Calculated properties

Task: estimate the r2SCAN meta-GGA result for AlAsIn₃P₂Sb in #6.
Answer: cell volume 217.4 Å³, number of formula units Z 1 and volume per atom 27.17 Å³

Task: estimate the r2SCAN meta-GGA result for YAlSi in Cmcm.
Answer: cell volume 235.0 Å³ and number of atoms in the cell 12

Task: estimate the vdW-DF2 result for TiOCl in Pmmn.
Answer: cell volume 108.9 Å³ and number of formula units Z 2

Task: estimate the DFT-LDA result for zirconium hafnium nitride (ZrHfN₂) in #59.
Answer: cell volume 91.46 Å³, number of formula units Z 2 and volume per atom 11.43 Å³

Task: estimate the SevenNet-0 (machine-learned potential) result for lithium titanium oxide (Li₈TiO₆) in #148.
Answer: cell volume (hexagonal axes, 45 atoms) 384.2 Å³

Q: What does DFT-LDA give for bismuth oxyselenide in #139?
A: The cell volume (10 atoms) is 176.7 Å³ and the volume per atom is 17.67 Å³.

Task: estimate the r²SCANh result for Pb2YF7 in I4.
Answer: cell volume (100 atoms) 1445 Å³ and volume per atom 14.45 Å³

Task: estimate the HSEsol result for lithium palladium boride (Li₂Pd₃B) in #212.
Answer: cell volume (24 atoms) 302.9 Å³

Q: What does r2SCAN meta-GGA give for potassium manganese tungsten oxide (K₂MnWO₆) in #225?
A: The cell volume is 452.8 Å³ and the number of formula units Z is 4.

Task: estimate the DFT (PBEsol) result for Cu3Au-type Cu₃Pt.
Answer: cell volume 49.37 Å³ and number of formula units Z 1

Q: What does rev-vdW-DF2 give for chromium silicon telluride in #148?
A: The cell volume (hexagonal axes) is 820.6 Å³ and the number of formula units Z is 6.

Q: What does MACE-MPA-0 (machine-learned potential) give for NbSi2 in Fm-3m?
A: The cell volume (Z = 4) is 224.7 Å³.